| compound | symmetry | functional | cell volume (Z = 4) [Å³] |
|---|---|---|---|
| rock-salt CrN | Fm3̄m | HSE06+D3 | 69.28 |